Calculated properties

compound, symmetry, theory, remark, result
Cd₄S₃Se, Pm, DFT (PBE), -, unit cell volume (8 atoms) 212.2 Å³
Hf3Se4, C2/m, PET-OMat-S (machine-learned potential), -, unit cell volume (14 atoms) 310.4 Å³
Ti5Co4Ag, P4/mmm, SevenNet-0 (machine-learned potential), -, unit cell volume 140.8 Å³; number of formula units Z 1; volume per atom 14.08 Å³
intermetallic Ta₃AgAu, I4mm, DFT (PBEsol), -, unit cell volume (10 atoms) 171.8 Å³
Ag₆TeSe₅, P3m1, PET-OMat-S (machine-learned potential), -, unit cell volume (12 atoms) 322.5 Å³
SnLi₄SiS₆, P1, hybrid DFT (HSE06), -, unit cell volume 249.3 Å³; number of formula units Z 1
intermetallic Lu₅Ir₃, P6₃/mcm, DFT (r2SCAN), -, unit cell volume 345.1 Å³; number of atoms in the cell 16
FrTl2TaO4, I-42m, HISS, -, unit cell volume 368.0 Å³; number of atoms in the cell 16
Ti₂NbSb (titanium niobium antimonide), P4/mmm, DFT (PBEsol), -, unit cell volume 70.32 Å³; number of formula units Z 1; volume per atom 17.58 Å³
intermetallic CaZnIn, C2/m, PET-OMAD-S (machine-learned potential), -, unit cell volume 276.2 Å³; number of atoms in the cell 12
Y₂InGaO₆ (yttrium indium gallium oxide), P6̄m2, DFT (r2SCAN), -, unit cell volume (10 atoms) 133.1 Å³
BGaAl₂Sb₄, Cm, DFT (PBE), -, unit cell volume 431.2 Å³; number of formula units Z 2; volume per atom 26.95 Å³
ScPtB₄ (scandium platinum boride), Cmmm, DFT (r2SCAN), -, unit cell volume (24 atoms) 236.2 Å³
Cu4As, I4/m, SOGGA11, -, unit cell volume (Z = 2) 135.8 Å³; volume per atom 13.58 Å³
intermetallic Li₃PdCu₃, I4mm, DFT (r2SCAN), -, unit cell volume (Z = 2) 182.1 Å³; volume per atom 13.01 Å³
Ca₂Ge₂PAs₃, C2, hybrid DFT (HSE06), -, unit cell volume 401.7 Å³; number of atoms in the cell 16
Hf2TiN2O3, Amm2, MACE-MPA-0+D3(BJ) (machine-learned potential), -, unit cell volume (32 atoms) 422.8 Å³; volume per atom 13.21 Å³
CuSO₄, I4̄, MACE-MPA-0 (machine-learned potential), doubtful: it relaxed to a cell whose proportions differ from the given one's by over 8%, unit cell volume (Z = 2) 173.0 Å³
intermetallic NbMo, P4/nmm, PET-OMAD-S (machine-learned potential), -, unit cell volume (8 atoms) 130.5 Å³
intermetallic Zr₆IrPd, I4/mmm, DFT (PBEsol), -, unit cell volume 316.8 Å³; number of formula units Z 2
Y₄Ga₂O₉ (yttrium gallium oxide), P2₁/c, r2SCAN+rVV10, -, unit cell volume (Z = 4) 833.4 Å³
beta-CuCl, -, PET-MAD-S 1.6 (machine-learned potential), -, unit cell volume 76.53 Å³; number of atoms in the cell 4
Cu₄SnP₁₀ (copper tin phosphide), R3m, DFT (r2SCAN), -, "unit cell volume (hexagonal axes, Z = 3) 813.6 Å³"
Au4In2SnSb, Pmm2, PET-OMat-S (machine-learned potential), -, unit cell volume 179.9 Å³; number of formula units Z 1; volume per atom 22.48 Å³